Calculated properties

Fe2AlO5B (#55) by r²SCAN+U => magnitude of the B quadrupole coupling constant 2.55 MHz, highest ν_NQR(B) 1.27 MHz
ordered W0.25Mo0.75Se2 (#187) by r²SCAN+rVV10 => mean linear CTE at 300 K 7.9 10⁻⁶/K, mean coefficient of linear thermal expansion from 300 to 1000 K 8.3 10⁻⁶/K, coefficient of thermal expansion at 300 K in the full quasiharmonic approximation 8.4 10⁻⁶/K, mode-averaged Grüneisen parameter ⟨γ⟩ at T = 300 K 0.49, rate of pressure rise with temperature at constant volume at 300 K 0.89 MPa/K, volumetric expansion from zero-point vibrations relative to the static lattice 0.28 % of volume
Pr6N3S4Br (Pnma), (101) surface, ending in S (out of PrNS) over Pr, Pr, S, N, Pr2NS2, S, Pr, PrN (out of PrNS) and Pr, from the bulk band edges by DFT-r2SCAN (remark: 4f levels left out) => surface ionization potential 5.00 eV
Ni0.25Zn0.75O (#186), randomly mixed alloy by DFT-HSE06 => calculated band-gap energy 2.00 eV